Computed values

When Hf11N15 (C2/m, no. 12) is calculated with r2SCAN meta-GGA, the density is 10.60 g/cm^3, the energy relative to competing phases is 96 meV per atom, the cohesive energy E_c is 7.21 eV per atom and the electronic density of states at the Fermi level N(E_F) is 0.04 per eV per atom.

When Ra2SiO4 (Pnma) is calculated with r2SCAN meta-GGA, the density is 7.52 g/cm^3, the energy relative to competing phases is -86 meV per atom and the cohesive energy E_c is 5.87 eV per atom.